Formula & Symmetry & Functional & Remark & Result \\
\hline
tetragonal La$_{5}$AsSe$_{4}$ & I4/mmm, no. 139 & r2SCAN+rVV10 & - & volume of the conventional unit cell 567.2 Å³; number of atoms in the cell 20; volume per atom 28.36 Å³ \\
orthorhombic ZnBeSe$_{2}$ (zinc beryllium selenide) & C222, no. 21 & r2SCANh & - & unit cell volume 473.8 Å³; number of atoms in the cell 24 \\
hexagonal manganese diboride (MnB$_{2}$) & P6$_{3}$/mmc, no. 194 & r2SCAN+rVV10 & - & volume of the conventional unit cell 94.23 Å³; number of formula units Z 4 \\
hexagonal Mn$_{6}$Bi$_{2}$P (manganese bismuth phosphide) & P-62m, no. 189 & DFT-r2SCAN & - & unit cell volume (9 atoms) 157.6 Å³ \\
monoclinic Fe$_{2}$AlGaF$_{10}$ (iron aluminum gallium fluoride) & C2/m, no. 12 & SevenNet-0 (machine-learned potential) & - & cell volume V 358.7 Å³; number of formula units Z 2 \\
monoclinic Hf-Nb compound HfNb$_{4}$ & C2/m, no. 12 & PET-OMat-S (machine-learned potential) & - & unit cell volume (10 atoms) 190.1 Å³ \\
trigonal CrTiHfN$_{3}$ (chromium titanium hafnium nitride) & P3m1, no. 156 & DFT-PBEsol & not the ground state & unit cell volume (6 atoms) 58.19 Å³ \\
Sr2MgO2ClBr & I4mm & DFT-PBEsol & - & unit cell volume (Z = 2) 260.3 Å³; volume per atom 18.59 Å³ \\
rhombohedral LuScIn$_{2}$N$_{4}$ (lutetium scandium indium nitride) & R-3m, no. 166 & SCAN+rVV10 & - & volume of the conventional unit cell (hexagonal axes, 24 atoms) 298.1 Å³ \\
TiPd2Zn3 & P4mm & DFT-HSE06 & - & cell volume (6 atoms) 88.76 Å³ \\
MgCd3Te4 & P3m1 & PET-OMat-S (machine-learned potential) & - & cell volume V (8 atoms) 287.1 Å³ \\
rhombohedral ordered Mg$_{0.2}$Cd$_{0.8}$Te & R3m, no. 160 & DFT-r2SCAN & - & cell volume (hexagonal axes, 30 atoms) 1049 Å³; volume per atom 34.96 Å³ \\